Calculated properties

When A15 Mo₃Si is calculated with r2SCAN+rVV10, the cell volume (8 atoms) is 115.9 Å³.
When HoSbTe (#63) is calculated with GGA-PBE, the cell volume is 404.2 Å³ and the number of formula units Z is 4.